Simulation summary

We ran r²SCAN on the 119Sn Mössbauer resonance in Ca2NiSn2 (Pmmn) and found that its site-averaged isomer shift δIS (CaSnO3 or SnO2 reference) is 1.91 mm/s.
When BaIrAl2 (Cmcm) is calculated with r²SCAN, the electron occupation of the 5p subshell per barium atom is 6.0, the occupied Ba 5p band center relative to the Fermi level is -13.78 eV, the electron occupation of the 5d subshell per iridium atom is 8.4, the occupied Ir 5d band center relative to the Fermi level is -2.70 eV, the electron occupation of the 3p subshell per aluminum atom is 2.4 and the occupied Al 3p band center relative to the Fermi level is -2.98 eV.
When Y4C3 (I-43d) is calculated with r²SCAN, the highest thickness-shear piezoelectric coupling K² is 30.3 %, the maximum e31,f of a clamped film is 3.72 C/m2 and the largest energy harvesting figure of merit e31,f²/ε is 16.4 GPa.
When TaVF6 (R-3m) is calculated with GW (G0W0@r2SCAN), the computed electronic band gap is 2.98 eV.
We ran r²SCAN on gallium tantalate (Pnc2) (at 600 kelvin) and found that its Λ_median of heat-carrying phonons is 14 nm, its median group speed of heat-conducting phonon modes is 2.9 km/s and its τ_median of heat-conducting phonons is 4.1 ps.
We ran r²SCAN on tetragonal ADA (ADA) and found that its magnitude of the As quadrupole coupling constant is 13.2 MHz, its max. NQR freq. (As) is 6.61 MHz, its principal component of the electric field gradient at the oxygen site is 12.6 ×10²¹ V/m², its asymmetry parameter η of the O EFG tensor is 0.50, its magnitude of the O quadrupole coupling constant is 7.78 MHz and its max. NQR freq. (O) is 2.23 MHz.
We ran r²SCAN on Li2Y5In9 (P4/nmm) and found that its computed electronic band gap is 0.00 eV.
We ran r²SCAN on TiNbCP (P-3m1) and found that its principal component of the electric field gradient at the titanium site is -0.29 ×10²¹ V/m², its asymmetry parameter η of the Ti EFG tensor is 0.00, its magnitude of the Ti quadrupole coupling constant is 1.73 MHz, its max. NQR freq. (Ti) is 0.372 MHz, its principal component of the electric field gradient at the niobium site is -1.01 ×10²¹ V/m² and its asymmetry parameter η of the Nb EFG tensor is 0.00.
We ran HSE06+SOC on hole-type charge carriers in La6Al2GeS14 (P3) and found that its maximum PF/τ at 300 K is 4.8 ×10¹⁰ W/(m K² s), its maximum PF/τ at 600 K is 12 ×10¹⁰ W/(m K² s) and its maximum PF/τ at 900 K is 16 ×10¹⁰ W/(m K² s).
We ran BEEF-vdW on B2 cobalt aluminide and found that its spin moment per Co atom is 0.00 μ_B.
When the (011) surface plane of SrV3O7 (Pmmn) (2 O termination above Sr, from the bulk band edges) is calculated with r2SCAN+U, the surface ionisation energy is 4.58 eV.
We ran r2SCAN+rVV10 on CuSe6F2 (P-1) and found that its elastic constant C11 is 22.4 GPa, its elastic constant C12 is 18.7 GPa, its elastic constant C13 is 8.5 GPa, its elastic constant C22 is 45.1 GPa, its elastic constant C23 is 21.1 GPa and its elastic constant C33 is 70.8 GPa.
When PdNi2AgIn2 (Cmmm) is calculated with vdW-DF-C09 (remark: doubtful: it includes the strain energy of another functional's geometry), the E_f is 0.03 eV/atom.
When Co2Rh4Ni5 (P-1) is calculated with HSE, the magnetization M is 1.18 μB/atom.
We ran r²SCAN on Cs4KZn3F12 (Im-3m) and found that its ⟨V_Bader⟩(Cs) is 30.3 Å^3, its ⟨V_Bader⟩(K) is 16.8 Å^3, its ⟨V_Bader⟩(Zn) is 8.7 Å^3 and its ⟨V_Bader⟩(F) is 14.0 Å^3.
We ran r2SCAN+rVV10 with HSE06 band edges on Te-site N in SiAsTe3 (R-3) (Δμ at the growth limit of lowest defect ΔHf) and found that its defect formation energy at mid-gap is 2.91 eV.
When Ca2Pd3In (R-3m) is calculated with r²SCAN, the E_f is -0.75 eV/atom.
When C12H12CoN8 (P2_1/c) is calculated with r2SCAN+rVV10, the minimum N–H interatomic distance is 1.02 angstrom, the minimum C–H interatomic distance is 1.08 angstrom, the minimum N–N interatomic distance is 1.17 angstrom, the minimum C–C interatomic distance is 1.39 angstrom and the minimum Co–N interatomic distance is 2.09 angstrom.
We ran r2SCAN with HSE06 band edges on a Zn vacancy in Ba2ZnN2 (I4/mmm) and found that its ZPL (e⁻ capture at q = +3) is 0.90 eV, its structural relaxation energy after a defect of charge +3 captures an electron is 0.66 eV, its avg. phonon energy (e⁻ capture at q = +3) is 74 meV and its classical ΔEb for nonradiative electron capture at charge +3 is 0.02 eV.
When Cu2In (Fd-3m) is calculated with AM05+SOC (remark: doubtful: the average over energy may be far from the value at the Fermi level itself, and can even change the other way), the DOS within ~0.2 eV of EF is 0.239 states/eV per atom.
When the (10-10) surface plane of AgScSe2 (P-3m1) (Se termination above AgSc, from the bulk band edges) is calculated with HSE, the surface ionisation energy is 5.87 eV.
We ran r²SCAN on a chemically disordered alloy of Zr2NiP0.5As1.5 (P6_3/mmc) and found that its mean nearest-neighbour Zr–P distance is 2.62 angstrom, its mean nearest-neighbour Zr–As distance is 2.70 angstrom, its mean nearest-neighbour Ni–P distance is 2.17 angstrom and its mean nearest-neighbour Ni–As distance is 2.26 angstrom.
When KZn2TlSb2 (P-3m1) is calculated with r2SCAN+rVV10 shifted to the HSE06 gap, the computed energy difference ΔE (absorption onset minus band gap) is 0.45 eV, the direct absorption edge (α = 10 μm⁻¹) is 1.73 eV, the α_dir(589 nm) is 31 per μm and the theoretical maximum power conversion efficiency of a 0.5 μm thick solar cell from direct absorption is 18.3 %.
When Ti2PdCu2 (Immm) is calculated with r²SCAN, the average volume per atom is 14.1 A^3/atom.